DFT results

With HSE06 hybrid DFT, we obtain for HfMoNiTi in F-43m a lowest zone-center optical phonon frequency (negative if imaginary) of 167.6 cm-1.
Calculations on Mg5Zr3 in I4/mmm with DFT (PBEsol) yield a lowest zone-center optical phonon frequency (negative if imaginary) of 105.3 cm-1.
Calculations on Pb3Se3SnTe in R3m with DFT-LDA yield a lowest zone-center optical phonon frequency (negative if imaginary) of 33.53 cm-1.
With HSEsol, we obtain for IrPtRh2 in I-4m2 a lowest zone-center optical phonon frequency (negative if imaginary) of 148.0 cm-1.
With MACE-MPA-0 (machine-learned potential), we obtain for CuLa2Ni in Amm2 (keeping the La2PdCu lattice) a lowest zone-center optical phonon frequency (negative if imaginary) of 59.88 cm-1.
Calculations on La2N2Se2Sn in I4/mmm with PET-OMat-S+D3(BJ) (machine-learned potential) yield a lowest zone-center optical phonon frequency (negative if imaginary) of 69.07 cm-1.
Calculations on BaO8SrW2 in I-4m2 with PET-OMAD-S (machine-learned potential) yield a lowest zone-center optical phonon frequency (negative if imaginary) of 50.59 cm-1.
With HISS, we obtain for BiMgO3 in R-3 (-2% (10-10) biaxial strain) a lowest zone-center optical phonon frequency (negative if imaginary) of 102.4 cm-1.
With HSE06 hybrid DFT, we obtain for O9PbTi4 in C2 a lowest zone-center optical phonon frequency (negative if imaginary) of 29.39 cm-1.
With PET-OMAD-S (machine-learned potential), we obtain for Pb7S2Se2Te3 in C2/m a lowest zone-center optical phonon frequency (negative if imaginary) of 21.58 cm-1.
Calculations on MgSTe4Zn4 in I-4 with r2SCAN+D3(BJ) yield a lowest zone-center optical phonon frequency (negative if imaginary) of 64.32 cm-1, an average high-frequency dielectric constant of 6.860, a long-wavelength refractive index n∞ averaged over polarisation directions of 2.619 and an optical anisotropy Δn (ne − no) of -0.010.
With PET-OMat-S (machine-learned potential), we obtain for AgAl3Ru4Ti2 in P4mm a lowest zone-center optical phonon frequency (negative if imaginary) of 64.07 cm-1.
With r2SCAN meta-GGA, we obtain for In4IrRhSr2 in Amm2 a lowest zone-center optical phonon frequency (negative if imaginary) of 73.65 cm-1.
Calculations on BaCoO6Si in P312 with HSE12s (remark: not the ground state; doubtful: the run may have ended in a false, metastable or unconverged electronic or spin state) yield a lowest zone-center optical phonon frequency (negative if imaginary) of -1840 cm-1.
With DFT-LDA, we obtain for Sn3Ge3Si2 in P3m1 a lowest zone-center optical phonon frequency (negative if imaginary) of 40.28 cm-1.
With r2SCAN meta-GGA, we obtain for B4Ga3P7 in I-4m2 (at p = 3 GPa) a lowest zone-center optical phonon frequency (negative if imaginary) of 85.99 cm-1.
With HSE06 hybrid DFT, we obtain for BCo2Ga2La in P4/mmm a lowest zone-center optical phonon frequency (negative if imaginary) of 112.2 cm-1.
Calculations on SrLi2GeS2Se2 in C2 with r2SCAN meta-GGA yield a lowest zone-center optical phonon frequency (negative if imaginary) of 86.55 cm-1.
With r2SCAN meta-GGA, we obtain for Al2GaN4Sc in Pmm2 (+2% biaxial (001) strain at constant perpendicular cell length) a lowest zone-center optical phonon frequency (negative if imaginary) of 161.6 cm-1, an average high-frequency dielectric constant of 5.246 and a long-wavelength refractive index n∞ averaged over polarisation directions of 2.290.
With rVV10, we obtain for MgHg2Cl6 in C2/m a lowest zone-center optical phonon frequency (negative if imaginary) of 21.67 cm-1.
Calculations on AsPt5Si in P4/mmm with r2SCAN meta-GGA yield a lowest zone-center optical phonon frequency (negative if imaginary) of -63.78 cm-1.
Calculations on BaCuIr2 in R3m (-3.6% (0001) biaxial strain) with r2SCAN meta-GGA yield a lowest zone-center optical phonon frequency (negative if imaginary) of 58.19 cm-1.
Calculations on Cu2Ni3Y in P6/mmm (-0.75% (0001) biaxial strain) with DFT (PBEsol) yield a lowest zone-center optical phonon frequency (negative if imaginary) of 63.31 cm-1.
With r2SCAN meta-GGA, we obtain for AsGa3InSb3 in P3m1 a lowest zone-center optical phonon frequency (negative if imaginary) of 31.95 cm-1.
With HSE06+D3, we obtain for Au2C2N2OS in Pm a lowest zone-center optical phonon frequency (negative if imaginary) of 40.48 cm-1.
Calculations on CdIn2Ni9 in P-3m1 with DFT (PBEsol) yield a lowest zone-center optical phonon frequency (negative if imaginary) of 82.61 cm-1.
Calculations on Ti2Pt2GePb in R3m with PET-OMAD-S (machine-learned potential) yield a lowest zone-center optical phonon frequency (negative if imaginary) of 68.26 cm-1.
Calculations on CuHg2InSe4 in I-4 with r2SCAN meta-GGA yield a lowest zone-center optical phonon frequency (negative if imaginary) of 27.81 cm-1.
With PET-OMAD-S (machine-learned potential), we obtain for GaLuSn2 in P4/nmm a lowest zone-center optical phonon frequency (negative if imaginary) of 30.03 cm-1.
Calculations on GaNi2Pd in P4/mmm (-0.8% (110) biaxial strain) with PET-OMat-S (machine-learned potential) yield a lowest zone-center optical phonon frequency (negative if imaginary) of 117.2 cm-1.
With DFT (PBEsol), we obtain for Zn3Se2Te in Imm2 (-1.5% biaxial strain in the (001) plane) a lowest zone-center optical phonon frequency (negative if imaginary) of 55.56 cm-1.
Calculations on BiGa2Nb4Rh4Sb in I-4 with PET-MAD-S 1.6 (machine-learned potential) yield a lowest zone-center optical phonon frequency (negative if imaginary) of 94.49 cm-1.